DFT results

[r²SCAN+rVV10] PdCuTe₃ (P2₁/m, no. 11): free-carrier plasma frequency = 2.75 eV, rms Fermi velocity ⟨v_F²⟩^(1/2) = 4.20 ×10⁵ m/s, bulk resistivity × electron mean free path = 29.6 ×10⁻¹⁶ Ω m², lowest plasma frequency ω_p = 1.72 eV, plasma frequency along the direction where it is highest = 3.47 eV, resistivity–mean free path product along the best axis = 19.4 ×10⁻¹⁶ Ω m²
[r²SCAN] PdSr₂F₆ (Cmce, no. 64): elastic stiffness C11 = 128 GPa, elastic stiffness C12 = 55.3 GPa, elastic stiffness C13 = 55.2 GPa, elastic stiffness C22 = 97.7 GPa, elastic stiffness C23 = 55.8 GPa, elastic stiffness C33 = 98.4 GPa